Computed values

| Crystal | Symmetry | Functional | Result |
|---|---|---|---|
| BiLuO3 | P3m1 | PBE+D3(BJ) | cell volume V (5 atoms) 70.77 Å³ |
| In2Pd | P4/mmm | r²SCAN-L | cell volume V 65.32 Å³; number of formula units Z 1 |
| Mg2SnF6 | P-31m | r2SCAN meta-GGA | cell volume V 121.9 Å³; number of formula units Z 1 |
| Hf2CSi | P6_3/mmc | PET-OMat-S (machine-learned potential) | cell volume V (Z = 2) 124.9 Å³; volume per atom 15.61 Å³ |